First-principles data

Task: estimate the r2SCAN result for β-Cu4Ti.
Answer: unit cell volume (20 atoms) 246.6 Å³